Computed values

orthorhombic Sr4FeSbO8(110) surface (Cmmm), outermost layer half a plane of Fe, subsurface Sr | r2SCAN+U | unoccupied surface-state depth (Ec − Ess): 1.36 eV | scalar surface stress ½ Tr f (positive if tensile): -0.2 N/m